rhombohedral CuAu₃ [R3̄m, no. 166], (101̄0) surface, d_slab = 8.2 Å by r²SCAN -> DOS near EF (about ±0.2 eV) 0.292 states/eV per atom